Simulation summary

We ran r2SCAN on Al2BP2As (space group P3m1, No. 156) and found that its volume of the conventional unit cell (6 atoms) is 110.2 Å³.
We ran r2SCAN on Ni5Mn2Sb (space group I4/mmm, No. 139) and found that its conventional cell volume is 195.5 Å³, its number of atoms in the cell is 16 and its volume per atom is 12.22 Å³.
We ran PET-MAD-S 1.6 (machine-learned potential) on ScPt2Zn2Ga2 (space group R-3m, No. 166) and found that its unit cell volume (hexagonal axes) is 342.6 Å³, its number of atoms in the cell is 21 and its volume per atom is 16.32 Å³.
We ran r2SCAN+rVV10 on Cu2ZnSiS4 (space group Pc) and found that its volume of the unit cell (Z = 2) is 283.5 Å³.
When Li2Mg3Au2Cd (space group P-4m2, No. 115) is calculated with r2SCAN, the volume of the unit cell is 139.8 Å³, the number of formula units Z is 1 and the volume per atom is 17.48 Å³.
When C4H9P7 (space group P2_1/m, No. 11) is calculated with rVV10, the volume of the conventional unit cell (Z = 2) is 569.6 Å³.
We ran HSE06 on NbWB2 (space group Pmc2_1, No. 26) and found that its unit cell volume (Z = 2) is 85.82 Å³.
We ran r2SCAN on YNi3ZnAl (space group P2/m, No. 10) and found that its unit cell volume (Z = 1) is 87.11 Å³.
We ran PBEsol on LaLuTa2O8 (space group P2, No. 3) and found that its cell volume V (Z = 1) is 152.5 Å³.
When ScInN2 (space group Pmm2) is calculated with PET-OMat-S (machine-learned potential), the conventional cell volume is 147.5 Å³, the number of formula units Z is 3 and the volume per atom is 12.29 Å³.
When gallium arsenide is calculated with PBE, the unit cell volume (Z = 4) is 189.9 Å³.
We ran PBEsol on GaAl3AsSb3 (space group Amm2, No. 38) and found that its volume of the unit cell is 439.9 Å³ and its number of formula units Z is 2.
When Ca6NiAs2 (space group P-62m) is calculated with r2SCAN, the unit-cell volume (Z = 1) is 238.8 Å³.
When TaCo (space group Pnma, No. 62) is calculated with PBEsol, the unit-cell volume is 111.2 Å³ and the number of formula units Z is 4.
We ran r2SCAN+U on cobalt(II) oxide (space group P6_3/mmc, No. 194) and found that its unit cell volume is 38.88 Å³, its number of atoms in the cell is 4 and its volume per atom is 9.720 Å³.
We ran r2SCAN on IrNi3SiGe3 (space group Pm, No. 6) and found that its unit cell volume (Z = 1) is 108.8 Å³.
We ran PBEsol on ThHfGe2C12 (space group P3m1, No. 156) and found that its unit cell volume (16 atoms) is 327.8 Å³.
When Eu2(CN2)Cl2 (space group C2/m) is calculated with r2SCAN, the cell volume V (Z = 2) is 287.1 Å³ and the volume per atom is 20.51 Å³.
We ran PET-OMAD-S (machine-learned potential) on NbCo2Cu (space group Fm-3m, No. 225) and found that its cell volume V is 192.9 Å³ and its number of formula units Z is 4.
We ran SevenNet-0 (machine-learned potential) on NaInSeTe (space group I2_12_12_1, No. 24) (remark: doubtful: it relaxed to a cell whose proportions differ from the given one's by over 8%) and found that its cell volume (Z = 4) is 568.0 Å³ and its volume per atom is 35.50 Å³.
We ran r2SCAN on WTaN2 (space group P3m1) and found that its cell volume is 49.84 Å³, its number of formula units Z is 1 and its volume per atom is 12.46 Å³.
When Ni6GaSi2 (space group P-62m, No. 189) is calculated with PET-OMat-S (machine-learned potential), the cell volume (9 atoms) is 101.7 Å³ and the volume per atom is 11.30 Å³.
When Cu3Ga (space group I4/mmm, No. 139) is calculated with PBEsol, the unit cell volume is 96.08 Å³ and the number of formula units Z is 2.
We ran r2SCAN on Cs2GaP3O10 (space group P2_1/c, No. 14) and found that its conventional cell volume is 1064 Å³ and its number of atoms in the cell is 64.
We ran PET-MAD-S 1.6 (machine-learned potential) on InScAl6N8 (space group P3m1, No. 156) and found that its unit cell volume is 184.1 Å³, its number of atoms in the cell is 16 and its volume per atom is 11.51 Å³.
We ran MACE-MPA-0 (machine-learned potential) on NbWRuCo5 (space group Pmm2, No. 25) and found that its cell volume (8 atoms) is 99.54 Å³.
We ran HSE06 on NaLi2Rh3S6 (space group R-3, No. 148) and found that its unit-cell volume (hexagonal axes) is 590.6 Å³ and its number of atoms in the cell is 36.
When K2NiO3 (space group Immm) is calculated with r2SCAN+rVV10, the volume of the unit cell is 190.3 Å³, the number of atoms in the cell is 12 and the volume per atom is 15.86 Å³.
We ran optB86b-vdW on Hf4CN3 (space group Pm-3m, No. 221) and found that its conventional cell volume (Z = 1) is 93.80 Å³ and its volume per atom is 11.73 Å³.
We ran PBEsol on YTiO3 (space group R3c, No. 161) and found that its cell volume (hexagonal axes, Z = 6) is 351.4 Å³.
We ran PBEsol on AuSn2Sb2 (space group Aea2) and found that its unit-cell volume is 507.7 Å³ and its number of atoms in the cell is 20.
We ran PET-OMAD-S (machine-learned potential) on Sr6Te4SSe (space group C2/m, No. 12) and found that its unit cell volume is 799.8 Å³, its number of formula units Z is 2 and its volume per atom is 33.33 Å³.